DFT results

[PET-OMat-S (machine-learned potential)] B4P3As [P3m1], +1.2% shear strain between [11-20] and [1-100]: strain energy Es = 0.792 meV per atom, shear stress component = 1.744 GPa